At the r²SCAN level, Ba3SrCo2Pd2N2 in Fmmm, no. 69 shows a cell volume V of 888.8 Å³ and a number of formula units Z of 4.
At the r²SCAN level, Ca2MnN3 in P-1, no. 2 (remark: doubtful) shows a cell volume V of 160.0 Å³ and a number of atoms in the cell of 12.